Calculated properties

formula  space group  functional  unit-cell volume (4 atoms) [Å³]
BrCu2I  P3m1  GFN1-xTB (tight binding)  109.1